C₈H₁₆O₅Sn in C2/c by r²SCAN+rVV10 → volume of the unit cell 1070 Å³, number of atoms in the cell 120